DFT results

Ba6Mo3O14 (space group P3) was studied in DFT (r2SCAN), where its conventional cell volume (Z = 1) equals 415.0 Å³.
Within DFT (r2SCAN), monoclinic MoRu2 (space group C2/m, #12) is found to have a conventional cell volume of 170.4 Å³, a number of formula units Z of 4 and a volume per atom of 14.20 Å³.
orthorhombic Cu2HgGeS2Te2 (space group Fmm2, #42) was studied in HISS, where its conventional cell volume (Z = 4) equals 771.0 Å³ and its volume per atom equals 24.09 Å³.
Within hybrid DFT (HSE06), monoclinic V5Ni (space group P2/m, #10) is found to have a conventional cell volume (6 atoms) of 75.14 Å³.
Within SOGGA, tetragonal La2Y6AgAu3 (space group I4mm, #107) is found to have a conventional cell volume (24 atoms) of 616.4 Å³ and a volume per atom of 25.68 Å³.
Within r2SCAN+rVV10, tetragonal La3Ni2Si2N3 (space group I4/mmm, #139) is found to have a conventional cell volume (Z = 2) of 316.2 Å³.
Within DFT-PBEsol, rhombohedral CsGeI3 is found to have a conventional cell volume (hexagonal axes, Z = 3) of 599.1 Å³ and a volume per atom of 39.94 Å³.
triclinic K24Bi7BrCl48 (space group P-1, #2) was studied in HSEsol, where its conventional cell volume (Z = 1) equals 2506 Å³.
monoclinic Sc2BiS (space group C2/m, #12) was studied in DFT-PBEsol, where its conventional cell volume (8 atoms) equals 168.7 Å³ and its volume per atom equals 21.09 Å³.
Within SCAN, hexagonal Ti4CuInC2 (space group P-6m2, #187) is found to have a conventional cell volume (Z = 1) of 110.6 Å³.
Within rigid-ion Morse (force field), tetragonal Mg5ZnO6 (space group P-4m2, #115) is found to have a conventional cell volume of 178.6 Å³ and a number of atoms in the cell of 12.
Within DFT (r2SCAN), NbVMn2 (space group Pmma) is found to have a conventional cell volume of 114.6 Å³ and a number of formula units Z of 2.
Within WC, tetragonal W2IrNi (space group P4/mmm, #123) is found to have a conventional cell volume (4 atoms) of 55.92 Å³ and a volume per atom of 13.98 Å³.
orthorhombic AgBi3 (space group Imm2, #44) was studied in r2SCAN+rVV10, where its conventional cell volume (8 atoms) equals 230.1 Å³.
orthorhombic Si2GeSn (space group Pmm2, #25) was studied in DFT (LDA), where its conventional cell volume equals 184.1 Å³, its number of atoms in the cell equals 8 and its volume per atom equals 23.01 Å³.
Fe4Cu5 (space group I4/mmm) was studied in DFT (r2SCAN), where its conventional cell volume equals 212.0 Å³ and its number of formula units Z equals 2.